Simulation summary

K2Cr2SnS6 (space group #12) | r²SCAN | nearest neighbours (Cr–S) 2.44 Å | nearest neighbours (Sn–S) 2.56 Å | nearest neighbours (K–S) 3.14 Å
Ca2ZnSi2O7 (space group #113), holes | HSE06+SOC | Seebeck coefficient at 600 K (doping 1e+18 per cm³) 747 μV/K | Seebeck coefficient at 600 K (doping 1e+19 per cm³) 549 μV/K | Seebeck coefficient at 600 K (doping 1e+20 per cm³) 352 μV/K | Seebeck coefficient at 600 K (doping 1e+21 per cm³) 164 μV/K
MnFe6Sn (space group #65) | r²SCAN | largest atomic moment 3.54 μB | magnetisation 2.17 T | size of the spin polarisation at Fermi level 46 % | lead of parallel spins over the best other order 5 meV per magnetic atom
NbZnAl (space group #38) | r²SCAN (remark: metallic, and in good metals electrons carry most of the heat) | bulk over shear modulus 1.41 | longitudinal sound speed 6.69 km/s | transverse sound speed 4.04 km/s | mean sound speed 4.47 km/s | Debye temperature 537 K | minimum lattice thermal conductivity 1.3 W/(m K)
CoRhCl6 (space group R-3), at 3 GPa | LDA | net magnetic moment 0.40 μB/atom
largely disordered BaTa/a-Al2O3 stack, with 2 interfacial O atoms per nm² | r²SCAN (remark: a learned potential made the glass) | work function of the parted electrode 2.625 eV | unrelaxed work of separation 2.831 J/m²
YScZn2Sn2 (space group #194) | PBEsol+SOC | electron phonon coupling lambda 0.12 | three lowest branches share of lambda 13 % | superconducting temperature 0.00 K | superconducting temperature anisotropic 0.00 K | Sommerfeld coefficient with phonon enhancement 2.9 mJ/(K² mol of formula units) | states of both spins at Fermi level 0.18 per eV per atom
Mg(H2SO4)2(HSO4)2 (space group P21/c) | r2SCAN+rVV10 | elastic constant (C11) 49.3 GPa | elastic constant (C12) 29.5 GPa | elastic constant (C13) 8.9 GPa | elastic constant (C22) 73.6 GPa | elastic constant (C23) 10.6 GPa | elastic constant (C33) 25.7 GPa
SrAgScS3 (space group P21/m) | r2SCAN+SOC (remark: The undoped crystal's own electrons and holes change the coefficient by 10 μV/K or more up to 10¹⁸ per cm³ at 900 K, and the second set's often at heavier doping and lower temperature too. Those values hang on the gap, and on giving electrons and holes the same relaxation time. r2SCAN usually makes a gap too narrow. HSE06 gives these bands a gap of 1.61 eV) | undoped Seebeck coefficient with scattering by density of states (600 K) -564 μV/K | undoped Seebeck coefficient with scattering by density of states (900 K) -402 μV/K
Rh4Sb4SeS3 (space group #146), +3% biaxial strain in the (0001) plane | HSE06 | lattice constant a 8.853 Å | lattice constant c 10.21 Å | density 7.721 g/cm³ | mean distance to the nearest neighbour 2.498 Å | shortest distance from Sb to its first shell of neighbours 2.523 Å | longest distance from Sb to its first shell of neighbours 2.616 Å
Y3AuZn2 (space group P4/mmm) | r²SCAN (remark: metallic, and in good metals electrons carry most of the heat) | electronic thermal conductivity by Wiedemann Franz at 300 K 16 W/(m K) | bulk over shear modulus 1.93 | longitudinal sound speed 4.12 km/s | transverse sound speed 2.28 km/s | mean sound speed 2.54 km/s | Debye temperature 267 K | minimum lattice thermal conductivity 0.60 W/(m K)
Sr2AsH (space group P21/c) | r2SCAN+rVV10 | volume 25.7 Å³/atom
TiGe2O6 (space group #15), Al-for-Ti substitution, in the growth that favours it most | r2SCAN with HSE06 band edges | formation energy with Fermi level at valence band top (charge -1) 3.34 eV
crystalline Hf3Ta/a-HfSiO4 stack, with 7 interfacial O atoms per nm² | r2SCAN with HSE06 band edges (remark: a learned potential made the glass; doubtful) | hole barrier 4.654 eV
Co3Ni13 (space group #38) | r²SCAN | volume 10.6 Å³/atom
Cd2GeSiAs4 (space group #82), holes | HSE06+SOC | Seebeck coefficient at 300 K (doping 1e+18 per cm³) 355 μV/K | Seebeck coefficient at 300 K (doping 1e+19 per cm³) 190 μV/K | Seebeck coefficient at 300 K (doping 1e+20 per cm³) 96 μV/K | Seebeck coefficient at 300 K (doping 1e+21 per cm³) 41 μV/K
K2Pd(CN)4 (space group #14) | r²SCAN | elastic constant (C11) 17.6 GPa | elastic constant (C12) 15.8 GPa | elastic constant (C13) 10.3 GPa | elastic constant (C22) 38.5 GPa | elastic constant (C23) 14.9 GPa | elastic constant (C33) 17.2 GPa
SrY3S4 (space group #65) | r²SCAN | elastic constant (C11) 151 GPa | elastic constant (C12) 24.0 GPa | elastic constant (C13) 83.8 GPa | elastic constant (C22) 210 GPa | elastic constant (C23) 23.0 GPa | elastic constant (C33) 151 GPa
TmVO4 (space group I41/a) | r²SCAN | mean electron effective mass 2.80 m_e
Ti2TaNbTe2 (space group #99) | r2SCAN+D3(BJ) | volume 20.9 Å³/atom
CaMg30MnO32 (space group #123) | r2SCAN+U | formation energy -3.00 eV/atom
perovskite RbCaH3, holes | r2SCAN+SOC | highest power factor over relaxation time (300 K) 30 ×10¹⁰ W/(m K² s) | highest power factor over relaxation time (600 K) 37 ×10¹⁰ W/(m K² s) | highest power factor over relaxation time (900 K) 34 ×10¹⁰ W/(m K² s)
FrVS2 (space group #15) | HSE06 | calculated band gap 1.60 eV
LaIrGeP (space group #129) | r²SCAN | formation energy -1.07 eV/atom